First-principles data

formula, symmetry, case, theory, result
tetragonal intermetallic TaWRh₆, P4/mmm, -, DFT (r2SCAN), average QTAIM atomic volume of Ta 12.2 Å3; average QTAIM atomic volume of W 13.2 Å3; average QTAIM atomic volume of Rh 14.8 Å3
orthorhombic Sr₂AuF₆ (strontium gold fluoride), Cmce, -, DFT (r2SCAN), vibrational Helmholtz free energy at 50 K 39 meV per atom; vibrational Helmholtz free energy at 100 K 36 meV per atom; vibrational Helmholtz free energy at 200 K 20 meV per atom; vibrational Helmholtz free energy at 298 K -6 meV per atom; vibrational Helmholtz free energy at 600 K -127 meV per atom; vibrational Helmholtz free energy at 1000 K -346 meV per atom
junction between indium phosphide and InP₀.₁₂₅As₀.₈₇₅ grown on InP(001), -, -, HSE06 with spin–orbit coupling, electron barrier from InP into InP0.125As0.875 -0.408 eV; hole barrier from InP into InP0.125As0.875 -0.529 eV; calculated band gap E_g of InP 1.384 eV; calculated band gap E_g of InP0.125As0.875 0.447 eV
tetragonal intermetallic CuGaAl₄, I4₁/amd, -, DFT (r2SCAN), real permittivity ε′ at 633 nm 27; imaginary dielectric function ε_2(633 nm) 20
Hg4ZnS5, I-4m2, -, hybrid DFT (HSE06), calculated direct band gap 0.792 eV
TaS2, P63/mmc, -, G0W0@r2SCAN, quasiparticle band narrowing at the Fermi energy (G₀W₀ on top of r²SCAN) -2 %; r2SCAN+G0W0 occupied QP bandwidth 6.61 eV; Z(E_F) from r2SCAN-based G0W0 0.64
tetragonal samarium(III) arsenate (SmAsO₄), I4₁/amd, evaluated at temperature T = 600 K, DFT (r2SCAN), cubic anharmonicity of the forces at classical thermal amplitudes as a percentage of the harmonic term 21; percentage contribution of four-phonon processes to the scattering of heat-carrying phonons 11; percentage of κ_lat carried by phonon coherences 8
Lu5Pt3, P63/mcm, -, DFT (r2SCAN), reflectivity at 450 nm 52 %; reflectivity at 550 nm 56 %; reflectivity at 633 nm 60 %; reflectivity at 650 nm 60 %